Simulation summary

compound & space group & theory & result \\
\hline
Ba$_{2}$CePaO$_{6}$ & No. 225 & DFT-r2SCAN & electron DOS mass m$_{de}$ 24 mₑ; effective conduction band density of states (300 K) 3e+21 cm^-3; energy difference from the first conduction band to the next with the same spin 0.26 eV; exchange splitting between the conduction band minima of the two spin channels 0.06 eV; valence band DOS mass 31 mₑ; valence band effective density of states N$_{v}$ at 300 K 4.3e+21 cm^-3 \\
Ag2Zn3 & C2/m & DFT-r2SCAN & formation energy -0.02 eV per atom \\
Mg$_{35}$Se & No. 8 & DFT-r2SCAN & crystallographic density D$_{x}$ 1.90 g cm⁻³; formation energy ΔE$_{cp}$ relative to the most competing phases 63 meV/atom; cohesive energy per atom 1.76 eV per atom; DOS at E$_{F}$ 0.39 per eV per atom \\
La$_{4}$Bi$_{2}$AsSe & No. 10 & r2SCAN+rVV10 & ε$_{2}$^inter(0.5 eV) 1.1; ε$_{2}$^inter(0.75 eV) 0.57; ε$_{2}$^inter(1 eV) 1.2; ε$_{2}$^inter(1.25 eV) 3.7; ε$_{2}$^inter(1.5 eV) 6.8; ε$_{2}$^inter(2 eV) 7.3 \\